compound, space group, system, method, result
TaRh₃, -, "slab model of the (111) surface, t ≈ 11 Å, outermost Rh atoms replaced with Co", DFT-r2SCAN, total magnetic moment per atom 0.4 μ_B/atom
Ni₂SiO₄ spinel, -, -, spin-polarised G0W0@HSE06 (with r²SCAN+U's spin-orbit coupling added), "splitting between majority- and minority-spin CBMs (HSE06-based G0W0, SOC included) 0.00 eV; E_g (HSE06+G0W0+SOC) 6.45 eV; E(lowest empty d) − E_CBM (G₀W₀/HSE06 + SOC) 0.00 eV"
Mg₂ZnO₃, "P3̄m1, no. 164", Al at the Mg position, r²SCAN with HSE06 band edges, (+1/0) thermodynamic transition level above the valence band edge 4.94 eV; donor ionization energy (+1/0) 0.02 eV
Zn2Pt3O8, C2/m, -, r²SCAN shifted to the HSE06 gap, refractive index in the long-wavelength limit 2.42; electronic part of the relative permittivity (ε_el) 5.88; RI at 589 nm 2.55; birefringence Δn at long wavelengths 0.256; optical birefringence at 589 nm 0.294; Abbe's number 14
VMo3, Fm-3m, -, DFT-r2SCAN, D(E_F) 0.50 per eV per atom
silica(110) (I4̄2d) on germanium selenide (100) (Pnma), -, -, r²SCAN+rVV10, minimum atom–atom distance between film and substrate 1.89 Å
C₄H₁₀Cl₂CuN₂O₄, "C2/c, no. 15", -, r²SCAN+rVV10, principal EFG component V_zz at the N site -6.77 ×10²¹ V/m²; electric field gradient asymmetry η at the nitrogen nucleus 0.43; abs(C_Q) for N 3.35 MHz; N NQR frequency ν_NQR (highest line) 2.87 MHz; principal EFG component V_zz at the Cu site -12.4 ×10²¹ V/m²; electric field gradient asymmetry η at the copper nucleus 0.23
CsBa(CO3)F, P-6m2, -, r²SCAN shifted to the HSE06 gap, "E_onset (direct absorption, α = 1/μm) 7.07 eV; calculated optical absorption onset relative to E_g 1.17 eV; E_onset (direct absorption, α = 10/μm) 8.15 eV; α at 589 nm (direct transitions only) 0.00 per μm; theoretical maximum power conversion efficiency of a 0.5 μm thick solar cell from direct absorption 0.0 %"
La8In, C2/m, -, DFT-r2SCAN, ⟨V_Bader⟩(La) 34.4 Å^3; ⟨V_Bader⟩(In) 39.2 Å^3
SrYAgTeSe₂, "Cmcm, no. 63", -, DFT-HSE06, calculated minimum direct band gap 1.80 eV; calculated E_g^SOC 1.60 eV; calculated min. direct gap (incl. SOC) 1.67 eV
PtZn₇, "Fm3̄m, no. 225", -, DFT-r2SCAN, DOS near E_F (about ±0.4 eV) 0.237 states/eV per atom
CaSiN₂, "Cmce, no. 64", -, r²SCAN + spin-orbit coupling, valence-band spin-splitting energy 0.00 meV; valence-band spin-splitting coefficient α 0.00 eV Å; conduction-electron spin splitting 0.00 meV; spin-splitting parameter α of the conduction band 0.00 eV Å